First-principles data

1. Li3NiCoMnO6 (space group C2): AM05 (remark: without LO-TO splitting) highest optical phonon frequency at Γ 573 cm⁻¹
2. tetragonal SrHfN2 (space group No. 129), on the lattice of BaHfN2: DFT (PBEsol) (remark: without LO-TO splitting) highest optical phonon frequency at Γ 696 cm⁻¹
3. orthorhombic MoSn2 (space group No. 70): SevenNet-0 (machine-learned potential) (remark: without LO-TO splitting) highest optical phonon frequency at Γ 195 cm⁻¹
4. rhombohedral C4Cl3CoO4Ge (space group No. 146), at 2 GPa: HSE06+D3(BJ) (remark: without LO-TO splitting) highest optical phonon frequency at Γ 2244 cm⁻¹
5. triclinic KCN3 (space group No. 1): HSE06 hybrid DFT (remark: without LO-TO splitting) highest optical phonon frequency at Γ 2224 cm⁻¹
6. monoclinic Ti2MoS5Se (space group No. 8): rVV10 (remark: without LO-TO splitting) highest optical phonon frequency at Γ 377 cm⁻¹
7. rhombohedral Be2Cd3Se5 (space group No. 160): r2SCAN meta-GGA (remark: without LO-TO splitting) highest optical phonon frequency at Γ 550 cm⁻¹
8. trigonal La3As2S (space group No. 164): MACE-MPA-0 (machine-learned potential) (remark: without LO-TO splitting) highest optical phonon frequency at Γ 212 cm⁻¹